r²SCAN run on orthorhombic La3Rh [Cmcm, #63] finished: ρλ along the worst axis = 21.4 ×10⁻¹⁶ Ω m², current spin polarisation P = 8 %
r²SCAN run on RbPt4O8 [R-3m] finished: ρλ along the worst axis = 602 ×10⁻¹⁶ Ω m², current spin polarisation P = 100 %